Simulation summary

Li2MgGeSe3S (No. 1) by PBEsol → unit cell volume (Z = 1) 185.2 Å³
MgCdO2 (No. 166) by HSE06 → unit cell volume (hexagonal axes) 133.9 Å³, number of formula units Z 3
C6H7BrClN (P-1) by r2SCAN+rVV10 → unit cell volume (Z = 2) 362.2 Å³
MgPtAgIn (No. 216) by PBEsol → unit cell volume (Z = 4) 275.7 Å³
CrOCl (Pmmn) by PBE+U → unit cell volume 111.2 Å³, number of formula units Z 2
CsSm(SeO3)2 (No. 15) by r2SCAN → unit cell volume (Z = 4) 702.8 Å³, volume per atom 17.57 Å³
Y4InAl3 (No. 123) by r2SCAN → unit cell volume 193.3 Å³, number of formula units Z 1
La5Ir2O12 (No. 12) by r2SCAN → unit cell volume 586.0 Å³, number of atoms in the cell 38, volume per atom 15.42 Å³
Ba7In2SbN2 (No. 65) by r2SCAN+rVV10 → unit cell volume 801.1 Å³, number of atoms in the cell 24
BaPtSn (No. 187) by PBEsol → unit cell volume 85.99 Å³, number of atoms in the cell 3
RbHg(HF2)F4 (No. 2) by r2SCAN → unit cell volume 132.7 Å³, number of atoms in the cell 9
Li2CaAt4 (No. 12) by r2SCAN+rVV10 → unit cell volume 500.4 Å³, number of formula units Z 2
SnMoS5 (Pmn21) by PBEsol → unit cell volume 378.1 Å³, number of atoms in the cell 14
C24H26O6S2 (No. 2) by r2SCAN+rVV10 → unit cell volume 551.0 Å³, number of formula units Z 1
VMoN2 (No. 164) by PBEsol → unit cell volume (Z = 1) 36.37 Å³
CuInPI (No. 24) by revPBE → unit cell volume 476.1 Å³, number of atoms in the cell 16, volume per atom 29.76 Å³